First-principles data

Compound & Symmetry & Functional & Result \\
\hline
AgUF$_{6}$ & R-3, rhombohedral & r2SCAN+U & hole effective mass m$_{h}$* in the (001) plane 23 mₑ; hole effective mass along the c axis 6.3 mₑ \\
orthorhombic-I ZrO$_{2}$ & - & DFT (r2SCAN) & hole effective mass along the a axis 1.7 mₑ; m$_{h}$* along b 2.5 mₑ; hole effective mass along the c axis 15 mₑ \\
BaBePH & P3m1 & DFT (r2SCAN) & hole effective mass m$_{h}$* in the (001) plane 1.0 mₑ; hole effective mass along the c axis 2.2 mₑ \\
NaAg$_{2}$RhF$_{6}$ & R-3, rhombohedral & DFT (r2SCAN) & hole effective mass m$_{h}$* in the (001) plane 8.6 mₑ; hole effective mass along the c axis 21 mₑ \\
C$_{10}$H$_{6}$O$_{2}$N$_{2}$F$_{6}$ & P-1, triclinic & r2SCAN+rVV10 & hole effective mass at 8° from the normal to the bc plane 3.6 mₑ; hole effective mass m$_{h}$* at 8° from [010] 4.7 mₑ \\
BaAsS$_{2}$ & C2, monoclinic & r2SCAN+rVV10 & hole effective mass along a direction 27° from [10−1] 0.52 mₑ; hole effective mass along a direction 11° from [101] 2.1 mₑ; m$_{h}$* along b 4.7 mₑ \\
Rb2MgThSe4 & P2/m & r2SCAN+rVV10 & hole effective mass along the a axis 0.62 mₑ; out-of-plane hole effective mass (⊥ ab) 3.5 mₑ; m$_{h}$* along b 4.2 mₑ \\
Cs$_{4}$ThMo$_{4}$O$_{16}$ & P2/c, monoclinic & DFT (r2SCAN) & hole effective mass along the c axis 11 mₑ; m$_{h}$* along b 14 mₑ \\